DFT results

formula	symmetry	method	conduction-band density-of-states effective mass [m0]	effective density of states in the conduction band at 300 K [cm^-3]	gap to the next-higher conduction band [eV]	hole effective mass mp* [m0]	hole DOS mass mdh [m0]	valence-band effective DOS at 300 K [cm^-3]
Na3P	P63cm	DFT (r2SCAN)	0.14	1.4e+18	1.02	2.1	4.5	2.4e+20
orthorhombic BaLaCuSe3	Pnma	r²SCAN+rVV10	0.68	1.4e+19	0.31	1.4	1.9	6.7e+19